Computed values

Au3 Na1 S2 [R-3m]
functional: r2SCAN meta-GGA
cell volume (hexagonal axes, Z = 3): 473.0 Å³

In2Al2PAs3 [Fmm2]
functional: MACE-MPA-0 (machine-learned potential)
cell volume: 816.8 Å³
number of atoms in the cell: 32

C3 Mg1 N2 Si4 [I-4m2]
functional: r2SCAN+rVV10
cell volume: 207.6 Å³
number of atoms in the cell: 20
volume per atom: 10.38 Å³

Cu1 Ge1 In1 Se4 [I-4]
functional: r2SCAN meta-GGA
cell volume (Z = 2): 360.9 Å³